We ran PBE on zinc germanium dinitride (ZnGeN2) (space group R-3m, rhombohedral) and found that its lowest zone-center optical phonon frequency (negative if imaginary) is 75.11 cm-1.